First-principles data

Zr7Mo(P2O7)8 (P-1) by PBE0 (remark: the magnetic order is undecided) -> net magnetic moment 2.00 μB per formula unit
tetragonal Mg$_7$Zr (I4/mmm, no. 139) by r2SCAN -> magnetic moment 0.00 μB per formula unit